[DFT (PBEsol)] Ba2FeTaO6 (P4/mmm): unit cell volume (Z = 1) = 131.2 Å³, volume per atom = 13.12 Å³
[GAM] Cd6Se2TeS3 (P1): unit cell volume = 362.2 Å³, number of formula units Z = 1
[r2SCAN+rVV10] Y-Co-In compound Y2Co2In (Immm): unit cell volume (10 atoms) = 203.1 Å³
[r2SCAN meta-GGA] Pa2Mo2O11 (R-3m): unit cell volume (hexagonal axes) = 949.9 Å³, number of formula units Z = 3
[r2SCAN+rVV10] cesium silver chloride Cs2AgCl4 (P4/mmm): unit cell volume = 259.4 Å³, number of atoms in the cell = 7
[r2SCAN meta-GGA] copper indium antimonide Cu4InSb (F-43m): unit cell volume (Z = 4) = 368.8 Å³
[MACE-MPA-0 (machine-learned potential)] ordered In0.5Al0.5P (Cm): unit cell volume (24 atoms) = 564.1 Å³
[DFT (PBE)] RhCo (R-3m): unit cell volume (hexagonal axes) = 76.79 Å³, number of atoms in the cell = 6, volume per atom = 12.80 Å³
[DFT (PBEsol)] Cu-Sn compound Cu3Sn2 (C2/m): unit cell volume (10 atoms) = 165.3 Å³, volume per atom = 16.53 Å³
[r2SCAN+rVV10] Fr-Rb-Na-Bi compound Fr3RbNa2Bi2 (P3m1): unit cell volume (8 atoms) = 380.0 Å³, volume per atom = 47.50 Å³
[r2SCAN meta-GGA] scandium indium sulfide Sc2InS (R-3m): unit cell volume (hexagonal axes, Z = 3) = 250.4 Å³
[BLYP] Ge4SSe2Te (P4/mmm): unit cell volume = 207.7 Å³, number of formula units Z = 1, volume per atom = 25.96 Å³
[r2SCAN meta-GGA] Ti-Zn-Al compound Ti3ZnAl (Cmcm): unit cell volume = 319.4 Å³, number of atoms in the cell = 20, volume per atom = 15.97 Å³
[r2SCAN meta-GGA] Ba3MoTcO7 (Cmcm): unit cell volume = 702.2 Å³, number of atoms in the cell = 48, volume per atom = 14.63 Å³
[r2SCAN meta-GGA] lanthanum palladium oxide La3Pd2O7 (I4/mmm): unit cell volume (24 atoms) = 331.3 Å³
[N12] barium magnesium phosphide BaMg2P2 (P-3m1): unit cell volume (Z = 1) = 119.2 Å³
[DFT (PBE)] strontium zinc oxide SrZnO2 (P4/mmm): unit cell volume (Z = 1) = 57.06 Å³
[r2SCAN+rVV10] silver zinc tin sulfide Ag2ZnSnS3 (Cm): unit cell volume (Z = 2) = 293.6 Å³
[r2SCAN+U] NiGeRuO5 (P-1): unit cell volume = 158.6 Å³, number of atoms in the cell = 16
[r2SCAN+rVV10] cesium strontium gallium selenide CsSrGaSe3 (Cmcm): unit cell volume = 796.1 Å³, number of atoms in the cell = 24
[DFT (PBEsol)] W2MoGeSi5 (Cm): unit cell volume = 244.9 Å³, number of atoms in the cell = 18
[DFT (PBEsol)] TiGeO4 (P2/c): unit cell volume (12 atoms) = 116.5 Å³, volume per atom = 9.704 Å³
[r2SCAN meta-GGA] cesium manganese selenide Cs2MnSe2 (Ibam): unit cell volume (Z = 4) = 746.6 Å³
[r2SCAN meta-GGA] manganese chromium oxide MnCr2O4 (Fd-3m): unit cell volume = 595.3 Å³, number of formula units Z = 8
[revPBE+U] erbium rhodium carbide ErRh3C (Pm-3m): unit cell volume = 73.14 Å³, number of atoms in the cell = 5, volume per atom = 14.63 Å³
[r2SCAN meta-GGA] double perovskite Ba2ZnMoO6: unit cell volume (Z = 4) = 533.6 Å³
[PET-OMAD-S (machine-learned potential)] Cd3S2Te (P3m1): unit cell volume (6 atoms) = 165.8 Å³
[rev-vdW-DF2] PbFeO(BO3) (Pnma): unit cell volume (Z = 4) = 344.1 Å³
[r2SCAN meta-GGA] cobalt chromium vanadium sulfide CoCr4VS8 (P2/m): unit cell volume = 232.0 Å³, number of formula units Z = 1
[PET-OMAD-S (machine-learned potential)] ZrWGe2Si2 (Amm2): unit cell volume (12 atoms) = 185.0 Å³
[r2SCAN+rVV10] C9H5F3Hg (P212121): unit cell volume = 842.4 Å³, number of formula units Z = 4
[DFT (PBEsol)] Sc2ZnAl3 (R-3m): unit cell volume (hexagonal axes, Z = 3) = 311.6 Å³, volume per atom = 17.31 Å³